{"compound": "Pd5Pt4Au", "space_group": "P4/mmm, #123", "method": "r2SCAN", "Curie temperature [K]": 147, "mean field temperature [K]": 205, "Curie Weiss temperature [K]": 196, "magnon bandwidth [meV]": 580}
{"compound": "BaSrMn2O5", "space_group": "P4/mmm, #123", "method": "r2SCAN+U", "remark": "without LO-TO splitting", "top optical phonon [cm⁻¹]": 557}
{"compound": "K2CaCdAs2", "space_group": "P-4m2, #115", "method": "r2SCAN+rVV10", "electron density of states mass [m_e]": 0.15, "effective density of conduction states at 300 K [per cm³]": 1.4e+18, "distance to the next conduction band [eV]": 1.24, "hole mass [m_e]": 1.1, "hole density of states mass [m_e]": 4.3, "effective density of valence states at 300 K [per cm³]": 2.2e+20}
{"compound": "HfFeGe", "space_group": "P-62m", "system": "(20-21) surface", "method": "r2SCAN", "surface energy [J/m²]": 1.95}
{"compound": "L12 TaRh3", "system": "+1.2% uniaxial strain along [001]", "method": "PBEsol", "remark": "without LO-TO splitting", "top optical phonon [cm⁻¹]": 227}
{"compound": "CoIr", "space_group": "Pnma, #62", "method": "r2SCAN", "elastic constant (C44) [GPa]": 116, "elastic constant (C55) [GPa]": 117, "elastic constant (C66) [GPa]": 114}
{"compound": "CsAuCl2", "space_group": "R-3m, #166", "method": "r2SCAN+rVV10", "energy above hull [meV/atom]": 167, "cohesive energy [eV/atom]": 3.05, "density [g/cm³]": 3.53, "formation energy with spin-orbit coupling [eV/atom]": -1.227}
{"compound": "Ge3Se2S", "space_group": "C2/m, #12", "system": "electron carriers", "method": "r2SCAN + SOC", "remark": "The undoped crystal's own electrons and holes change the coefficient by 10 μV/K or more up to 10¹⁹ per cm³ at 300 K, up to 10¹⁹ at 600 K and up to 10²⁰ at 900 K, and the second set's often at heavier doping and lower temperature too. Those values, of which some even have their sign reversed, hang on the overlap, and on giving electrons and holes the same relaxation time. r2SCAN can close a real gap. HSE06 gives these bands a gap of 0.15 eV", "highest power factor over relaxation time (300 K) [×10¹⁰ W/(m K² s)]": 17, "highest power factor over relaxation time (600 K) [×10¹⁰ W/(m K² s)]": 66, "highest power factor over relaxation time (900 K) [×10¹⁰ W/(m K² s)]": 130}